GeAsSe (Pnna, #52), iodine dopant on a selenium site by r2SCAN+rVV10 with HSE06 band edges (remark: further charges may be stable) → photoluminescence linewidth at 300 K for recombination of a valence-band hole with the defect in charge state -1 0.29 eV
UO2Cl2 (Pnma), Ta on U's site by r2SCAN with HSE06 band edges (remark: further charges may be stable) → emission linewidth at 300 K for electron capture by the 0 charge state 0.59 eV
aluminum selenide (Cc, #9), manganese dopant on an aluminum site, position 4a, x/a = 0, y/b = 0.07, z/c = 0 by r2SCAN with HSE06 band edges → emission linewidth at 300 K for electron capture by the 0 charge state 0.31 eV